Computed values

When Ni3RuPt intermetallic [No. 2] is calculated with r²SCAN, the DOS at EF with SOC is 1.28 per eV per atom and the E_coh (SOC) is 4.96 eV atom⁻¹.
When Zr4SbAs2P [P-6m2] is calculated with r²SCAN, the DOS at EF with SOC is 0.28 per eV per atom.
When Sc4Au2In5 intermetallic [No. 10] is calculated with r²SCAN, the DOS at EF with SOC is 0.46 per eV per atom.
When Zr5Sb4 (zirconium antimonide) [No. 193] is calculated with r²SCAN, the DOS at EF with SOC is 0.69 per eV per atom.